Simulation summary

The point defect Fe_In in amorphous InGaZnO₄ was studied in HSE (remark: this method failed its lab check; a learned potential made the glass), where its site-to-site standard deviation of the ε(+1/0) transition level relative to the valence band maximum equals 0.29 eV. The point defect Hᵢ in amorphous AlN was studied in HSE (remark: this method failed its lab check in oxides; a learned potential made the glass; the carrier often lies away from the defect), where its site-to-site standard deviation of the ε(+1/0) transition level relative to the valence band maximum equals 0.40 eV and its site-to-site standard deviation of the ε(0/-1) transition level relative to the valence band maximum equals 0.52 eV. Within HSE, the point defect Sn_Ti in amorphous TiO₂ (remark: this method failed its lab check; a learned potential made the glass; the carrier often lies away from the defect) is found to have a site-to-site standard deviation of the ε(+1/0) transition level relative to the valence band maximum of 0.11 eV, a site-to-site standard deviation of the ε(0/-1) transition level relative to the valence band maximum of 0.07 eV and a site-to-site standard deviation of the ε(-1/-2) transition level relative to the valence band maximum of 0.31 eV. The point defect Ca_Hf in amorphous Al₂HfO₅ was studied in HSE (remark: this method failed its lab check; a learned potential made the glass), where its site-to-site standard deviation of the ε(0/-1) transition level relative to the valence band maximum equals 0.47 eV, its site-to-site standard deviation of the ε(-1/-2) transition level relative to the valence band maximum equals 0.27 eV and its site-to-site standard deviation of the ε(0/-2) transition level relative to the valence band maximum equals 0.20 eV. The point defect C_O in amorphous Sc₂O₃ was studied in HSE (remark: this method failed its lab check; a learned potential made the glass), where its site-to-site standard deviation of the ε(+2/+1) transition level relative to the valence band maximum equals 0.18 eV, its site-to-site standard deviation of the ε(+1/0) transition level relative to the valence band maximum equals 0.26 eV, its site-to-site standard deviation of the ε(-1/-2) transition level relative to the valence band maximum equals 0.27 eV, its site-to-site standard deviation of the ε(+2/0) transition level relative to the valence band maximum equals 0.21 eV, its site-to-site standard deviation of the ε(+1/-1) transition level relative to the valence band maximum equals 0.23 eV and its site-to-site standard deviation of the ε(0/-2) transition level relative to the valence band maximum equals 0.30 eV. Within HSE, the point defect Ag_In in amorphous In₂O₃ (remark: this method failed its lab check; a learned potential made the glass) is found to have a site-to-site standard deviation of the ε(0/-1) transition level relative to the valence band maximum of 0.37 eV. The point defect Kᵢ in amorphous Ga₂O₃ was studied in HSE (remark: this method failed its lab check; a learned potential made the glass; only 2 of 6 sites gave a value), where its site-to-site standard deviation of the ε(+1/0) transition level relative to the valence band maximum equals 0.14 eV. Within HSE, the point defect Li_Si in amorphous SiN₁.₃₃₃ (remark: this method failed its lab check in oxides; a learned potential made the glass) is found to have a site-to-site standard deviation of the ε(-1/-2) transition level relative to the valence band maximum of 0.70 eV, a site-to-site standard deviation of the ε(-2/-3) transition level relative to the valence band maximum of 0.69 eV and a site-to-site standard deviation of the ε(-1/-3) transition level relative to the valence band maximum of 0.37 eV.